* Sb2SeTe2 in P2_1/m, no. 11, two-dimensional crystal, 3L: r2SCAN+D3(BJ) cleavage energy Ecl 0.30 J/m²
* ordered Sn0.625Ge0.375O in Pmm2, no. 25, two-dimensional crystal, 2L: rev-vdW-DF2 cleavage energy Ecl 0.44 J/m²
* ordered W0.5Mo0.5S1.5Te0.5 in Cm, no. 8, two-dimensional crystal, thickness 1 layer: r2SCAN+D3(BJ) cleavage energy Ecl 0.46 J/m²
* WReS4 in P-1, no. 2, two-dimensional crystal, 2L: rVV10 cleavage energy Ecl 0.45 J/m²
* CaI2 (calcium diiodide) in R-3m, no. 166, two-dimensional crystal, 4L: rVV10 cleavage energy Ecl 0.24 J/m²
* P2S3 (diphosphorus trisulfide) in Pmn2_1, no. 31, two-dimensional crystal, 4L: HSE06+D3 cleavage energy Ecl 0.15 J/m²
* GaS2 in P-1, no. 2, two-dimensional crystal, 3L: HSE06+D3 cleavage energy Ecl 0.21 J/m²
* CdSn7O8 in Pmm2, no. 25, two-dimensional crystal, thickness 1 layer: rVV10 cleavage energy Ecl 0.52 J/m²
* PVS4 in C2/m, no. 12, two-dimensional crystal, 2L: rVV10 cleavage energy Ecl 0.38 J/m²
* Bi2Te3 (dibismuth tritelluride) in R3m, no. 160, two-dimensional crystal, thickness 1 layer: DFT-LDA cleavage energy Ecl 0.28 J/m²
* GeSeTe in Pmm2, sheet, 3 layers: r2SCAN+D3(BJ) cleavage energy Ecl 0.37 J/m²
* HfTiSnS6 in R3, no. 146, two-dimensional crystal, 2L: r2SCAN+D3(BJ) cleavage energy Ecl 0.34 J/m²
* IrNiSe4 in C2/m, sheet, 3 layers: r2SCAN+D3(BJ) cleavage energy Ecl 0.77 J/m²
* Sc2Sb2Se3Te3 in Cm, sheet, 1 layer: r2SCAN+D3(BJ) cleavage energy Ecl 0.37 J/m²
* NiSeS in R-3m, sheet, 1 layer: r2SCAN+rVV10 cleavage energy Ecl 0.48 J/m²
* GaBNP in C2/m, no. 12, two-dimensional crystal, 2L: r2SCAN+D3(BJ)-ATM cleavage energy Ecl 0.40 J/m²
* Sc2BiSbTe6 in Cm, no. 8, two-dimensional crystal, thickness 1 layer: HSE06+D3 cleavage energy Ecl 0.22 J/m²
* Ti2Sn2SSe7 in Cm, sheet, 2 layers: rVV10 cleavage energy Ecl 0.41 J/m²
* ZrSiTe (zirconium silicon telluride) in P4/nmm, no. 129, two-dimensional crystal, 2L: r2SCAN+D3(BJ) cleavage energy Ecl 0.51 J/m²
* AsSeCl in P6_3mc, no. 186, two-dimensional crystal, 2L: DFT-LDA cleavage energy Ecl 0.26 J/m²
* RhTeCl in C2/m, no. 12, two-dimensional crystal, 3L: MACE-MPA-0+D3(BJ) (machine-learned potential) cleavage energy Ecl 0.50 J/m²
* HfS2 (hafnium(IV) sulfide) in R-3m, no. 166, two-dimensional crystal, thickness 1 layer: r2SCAN+D3(BJ) cleavage energy Ecl 0.31 J/m²
* Hf2VS6 in R-3, no. 148, two-dimensional crystal, thickness 1 layer: r2SCAN+D3(BJ) cleavage energy Ecl 0.37 J/m²
* SnPtS2Se2 in Cm, sheet, 4 layers: r2SCAN+D3(BJ) cleavage energy Ecl 0.38 J/m²
* In4Se3S in Pm, sheet, 1 layer: r2SCAN+D3(BJ) cleavage energy Ecl 0.26 J/m²
* ScSeCl in Pmmn, sheet, 1 layer: rVV10 cleavage energy Ecl 0.28 J/m²
* ordered Hf0.75Ti0.25S0.5Se1.5 in C2, no. 5, two-dimensional crystal, thickness 1 layer: HSE06+D3 cleavage energy Ecl 0.25 J/m²
* VSn3SSe7 in Pm, sheet, 1 layer: r2SCAN+D3(BJ) cleavage energy Ecl 0.31 J/m²
* KSnFI2 in P2_1/m, no. 11, two-dimensional crystal, thickness 1 layer: HSE06+D3 cleavage energy Ecl 0.16 J/m²
* ordered HfS1.5Te0.5 in C2/m, no. 12, two-dimensional crystal, thickness 1 layer: rVV10 cleavage energy Ecl 0.37 J/m²
* W2MoS4Te2 in Cm, no. 8, two-dimensional crystal, 2L: HSE06+D3 cleavage energy Ecl 0.46 J/m²
* YHBrI in R3m, no. 160, two-dimensional crystal, thickness 1 layer: r2SCAN+D3(BJ) cleavage energy Ecl 0.23 J/m²